Simulation summary

Formula  Space group  Method  Remark  Total magnetic moment [μB/formula unit]
orthorhombic Zr$_3$MgCeN$_6$  Cmc2$_1$  r2SCAN  -  0.00
AlB2-type yttrium diboride  -  PBEsol  -  0.00
orthorhombic Cd$_3$TeS$_2$  Fdd2  r²SCAN+rVV10  -  0.00
hexagonal NiLi$_2$N  P6/mmm  r²SCAN+rVV10  the magnetic order is undecided  0.1
CoPt3  I4/mmm  r2SCAN  -  3.08
cubic TlPo  Fm$\bar{3}$m  r2SCAN  -  0.00
Y3Mn2Co7  R-3m  r2SCAN  -  15.42
B1 yttrium(III) nitride  -  HSE06  -  0.00
Sr2Pd6Tl  C2/m  r2SCAN  -  0.00
CoPdB  Ima2  AM05  another spin order may be lower  0.65
monoclinic Al$_{17}$O$_{21}$N$_3$  Cm  r²SCAN+rVV10  -  0.00
cubic Al$_6$Fe$_5$Si$_2$  I$\bar{4}$3m  r2SCAN  -  0.00